At the DFT (r2SCAN) level, LaZn3As3 (Pnma) shows a unit cell volume (28 atoms) of 598.1 Å³.